First-principles data

## Sr3In2As4 in #58
hybrid DFT (HSE06) results
calculated direct band gap: 0.80 eV
calculated band gap with SOC: 0.72 eV

## CsZnNpS3 in Cmcm
hybrid DFT (HSE06) results
calculated direct band gap: 1.74 eV

## Tl2ZnSnS4 in #121
hybrid DFT (HSE06) results
calculated direct band gap: 1.27 eV
calculated band gap with SOC: 1.05 eV
calculated direct band gap with SOC: 1.05 eV

## Sc2S3 (discandium trisulfide) in #71
DFT (r2SCAN) results
calculated direct band gap: 1.98 eV
measured: Sc2S3 (Fddd): band gap = 2.8 eV

## C12H6N4O2S in P-1
hybrid DFT (HSE06) results
calculated direct band gap: 2.37 eV
calculated band gap with SOC: 2.34 eV

## NaBaCrCl6 in #149
hybrid DFT (HSE06) results
calculated direct band gap: 4.21 eV

## SrHgNb2O7 in #74
hybrid DFT (HSE06) results
calculated direct band gap: 3.71 eV
calculated density: 6.68 g cm⁻³
formation energy with respect to competing phases: 10 meV per atom

## LiAgCl2 in #122
hybrid DFT (HSE06) results
calculated direct band gap: 4.11 eV
calculated band gap with SOC: 4.06 eV

## Ac2HgOsO8 in #12
hybrid DFT (HSE06) results
calculated direct band gap: 2.11 eV
calculated band gap with SOC: 1.92 eV
calculated direct band gap with SOC: 2.00 eV

## CsHgAsO4 in #11
DFT (r2SCAN) results
calculated direct band gap: 2.23 eV
calculated band gap with SOC: 2.14 eV

## Ag2Zn2Cl7 in #12
hybrid DFT (HSE06) results
calculated direct band gap: 0.62 eV

## LiMnP in #189
hybrid DFT (HSE06) results
calculated direct band gap: 0.28 eV